| compound | space group | functional | remark | result |
|---|---|---|---|---|
| InAl3As4 | Amm2 | GGA-PBEsol | - | unit cell volume (16 atoms) 386.1 Å³ |
| ZnMnO2 | Cm, monoclinic | r2SCAN+U | - | unit-cell volume 401.9 Å³; number of atoms in the cell 32; volume per atom 12.56 Å³ |
| cubic Heusler Mn3Ga | - | SevenNet-l3i5 (machine-learned potential) | not the ground state | unit cell volume 191.9 Å³; number of formula units Z 4; volume per atom 12.00 Å³ |
| BaGdGe | Pnma | PBE+U | - | unit-cell volume 388.3 Å³; number of atoms in the cell 12 |
| NaLiV2Se4 | C2/m, monoclinic | HSE06 | - | unit cell volume (16 atoms) 281.1 Å³; volume per atom 17.57 Å³ |
| MgC2Se2O6F6 | R-3, rhombohedral | HSE06+D3 | - | conventional cell volume (hexagonal axes) 736.9 Å³; number of atoms in the cell 51 |
| ScTa2Ga4 | I4/mmm, tetragonal | r2SCAN+rVV10 | - | cell volume (14 atoms) 237.2 Å³ |
| ZnWO4 | P2_1/c, monoclinic | r2SCAN+rVV10 | - | cell volume 132.1 Å³; number of atoms in the cell 12; volume per atom 11.01 Å³ |
| tetragonal CsAgCl2 | - | r²SCAN | - | volume of the conventional unit cell 254.0 Å³; number of formula units Z 2; volume per atom 31.75 Å³ |
| Ba2SrIn2As4 | C2/m, monoclinic | r²SCAN | - | conventional cell volume (Z = 2) 547.6 Å³ |
| SnSi5Ge5C | Cm, monoclinic | revPBE | - | volume of the unit cell (Z = 2) 516.4 Å³ |
| InVO4 | Cmmm, orthorhombic | MACE-MPA-0 (machine-learned potential) | - | conventional cell volume 140.8 Å³; number of atoms in the cell 12 |
| CsY2CAs | P4mm | GGA-PBEsol | - | cell volume (Z = 1) 168.1 Å³ |
| K2N2F | C2/m, monoclinic | PET-MAD-S 1.6 (machine-learned potential) | - | unit cell volume (10 atoms) 182.5 Å³ |
| Ca2AuCu | Amm2, orthorhombic | PET-MAD-S 1.6 (machine-learned potential) | - | cell volume 195.5 Å³; number of atoms in the cell 8; volume per atom 24.44 Å³ |
| HfPt4 | P4/mmm, tetragonal | r²SCAN | - | volume of the unit cell (Z = 4) 318.8 Å³ |
| FeCo3Pt2 | P2/m | r²SCAN | - | conventional cell volume (6 atoms) 76.47 Å³ |
| GaAl3As3Sb | Cm, monoclinic | GGA-PBEsol | - | volume of the conventional unit cell 387.6 Å³; number of formula units Z 2; volume per atom 24.23 Å³ |
| beta-SnTe | - | GGA-PBEsol | - | conventional cell volume (Z = 4) 248.4 Å³ |
| ZrNi6Ge3Si3 | P-6m2, hexagonal | GGA-PBE | - | cell volume (Z = 1) 170.3 Å³ |
| NdPdSb | P63/mmc | r²SCAN | - | conventional cell volume 146.5 Å³; number of atoms in the cell 6 |
| BeAlBON2 | R3m | r²SCAN | - | unit cell volume (hexagonal axes, 18 atoms) 127.4 Å³ |
| Pb6S5Se | C2/m, monoclinic | PET-OMat-S (machine-learned potential) | - | unit cell volume 661.5 Å³; number of atoms in the cell 24 |
| Ta3Ir3RuAl | I4/mmm, tetragonal | PET-OMat-S (machine-learned potential) | - | volume of the unit cell 496.8 Å³; number of atoms in the cell 32; volume per atom 15.53 Å³ |
| Na2La2Ti2GeO10 | I4/mmm, tetragonal | r²SCAN | - | unit-cell volume 413.8 Å³; number of atoms in the cell 34 |
| B1 LiCl | - | r2SCAN+rVV10 | - | unit cell volume (Z = 4) 131.1 Å³; volume per atom 16.39 Å³ |
| K3Cd2F7 | Cmc21 | r2SCAN+rVV10 | - | conventional cell volume 811.7 Å³; number of formula units Z 4 |
| Hf3SnO8 | I-42m, tetragonal | BEEF-vdW | - | unit cell volume (Z = 2) 276.9 Å³ |
| CuAu-ordered AgInSe2 | - | HSE06 | - | volume of the unit cell 112.8 Å³; number of atoms in the cell 4; volume per atom 28.21 Å³ |
| TaS | P6_3/mmc, hexagonal | GGA-PBEsol | - | volume of the conventional unit cell (Z = 2) 59.81 Å³ |
| CrFeB | Fmmm, orthorhombic | r²SCAN | - | unit cell volume 222.0 Å³; number of atoms in the cell 24 |
| FeSi-type RuSi | P213 | PET-OMat-S (machine-learned potential) | - | unit-cell volume 106.1 Å³; number of formula units Z 4 |